First-principles data

DFT (r2SCAN) run on ScIr2Ga7 (I4/mmm) finished: bulk modulus = 111 GPa
r2SCAN+rVV10 run on C17H16N2S (#2) finished: bulk modulus = 13 GPa